formula; space group; functional; remark; top optical phonon [cm-1]
GaPOS3; P1; r2SCAN; without LO-TO splitting; 978